DFT results

## Ba<sub>2</sub>C<sub>6</sub>MgN<sub>6</sub>O<sub>6</sub> [R-3, rhombohedral], Co<sub>Mg</sub> defect, assuming phase equilibrium with the bulk decomposition products
r2SCAN with HSE06 band edges results
formation energy in the +2 charge state with the Fermi level at the valence band maximum: -0.49 eV
formation energy in the 0 charge state with the Fermi level at the valence band maximum: 0.94 eV
formation energy in the -1 charge state with the Fermi level at the valence band maximum: 5.49 eV